Computed values

According to r²SCAN + SOC, orthorhombic beryllium silicon nitride has a r2SCAN gap with the coupling of 5.80 eV.